Simulation summary

Q: What does PBEsol give for Na2LaBiSe4 [#10]?
A: The conventional cell volume is 216.4 Å³, the number of formula units Z is 1 and the volume per atom is 27.05 Å³.

Q: What does r2SCAN give for cubic CdTe [#216]?
A: The conventional cell volume (Z = 4) is 282.0 Å³.

Q: What does LDA give for Al2PAs [#156]?
A: The conventional cell volume is 84.54 Å³, the number of formula units Z is 1 and the volume per atom is 21.14 Å³.

Task: estimate the r2SCAN result for Sr2NiCuSb2 [#187].
Answer: conventional cell volume (6 atoms) 154.5 Å³

Task: estimate the r2SCAN result for Ti2Pt2Cu2InAl [#115].
Answer: conventional cell volume (8 atoms) 120.4 Å³

Q: What does PBEsol give for Ga2NP [#156]?
A: The conventional cell volume (Z = 2) is 123.9 Å³.

Task: estimate the optB88-vdW result for Sb3S2 [#139].
Answer: conventional cell volume (10 atoms) 259.1 Å³

Q: What does PET-MAD-S 1.6 (machine-learned potential) give for GaAl2BN4 [#1] (remark: doubtful: the cells may differ in a second way, such as a distortion that only some of them made, so their differences needn't come from the stated change)?
A: The conventional cell volume is 158.7 Å³ and the number of formula units Z is 2.